- HF with trifluoroacetic acid, 235 °C, 3000 Pa: B3LYP-D3(BJ) saddle energies with OrbMol vibrations in Eyring rates (remark: the pressure is the additive's, beside 1,000 Pa of HF) branching fraction of the additive-assisted channel in nitride etching 0.97, log₁₀(selectivity for nitride) 4.47
- AuGa in P2_13, no. 198, at the lattice parameters of PdGa: optB88-vdW computed energy band gap 0.00 eV [experiment: unstrained AuGa (B31, Pnma): band gap 0 eV (a metal, no gap)]
- HgBe3Te4 in I-42m, no. 121: HSE06 computed minimum vertical gap between the valence and conduction bands 2.32 eV, crystallographic density Dx 6.11 g cm⁻³, ΔE vs. competing phases 39 meV per atom
- SrPtSi3 in I4mm, no. 107: r²SCAN cell volume per atom 18.5 Å³ per atom
- CsNaCo4As4 in P4/mmm, no. 123: r²SCAN crystallographic density Dx 6.01 g cm⁻³, ΔE vs. competing phases 0 meV per atom, atomisation energy per atom 3.55 eV atom⁻¹, density of states at the Fermi level 0.35 per eV per atom
- CsWO2F3 in Ima2, no. 46: r2SCAN, of the electrons alone, at long wavelengths index of refraction 1.568, optical anisotropy Δn 0.109
- Cs7Ni2Cl11 in C2/m, no. 12: r2SCAN+U largest site-resolved magnetic moment 1.66 Bohr magnetons, spontaneous magnetization 0.00 T, ferromagnetic stabilization energy relative to the lowest competing magnetic order -5.2 meV per magnetic atom
- BaCu2Te2 in Pnma, no. 62: HSE06 computed energy band gap 1.29 eV